Simulation summary

r²SCAN+U predicts that ZnNiF5 (P2_1/c) has a me* of 3.20 m₀.

r2SCAN meta-GGA predicts that SrIrVO6 (C2) has a calculated direct gap Eg^dir of 0.70 eV.